First-principles data

Crystal; Space group; Method; Result
ZrTi2TaN4; P4mm; PBEsol; lowest ω_opt(Γ) (< 0 if imaginary) 125.9 cm⁻¹
W2VN3; P-6m2, hexagonal; PBEsol; "lowest ω_opt(Γ) (< 0 if imaginary) 106.3 cm⁻¹; c-axis electron-phonon resistivity at 300 K 19.89 μΩ-cm; dimensionless electron–phonon coupling λ_el-ph 0.755; average distance an electron travels between collisions at 300 K 3.875 nm"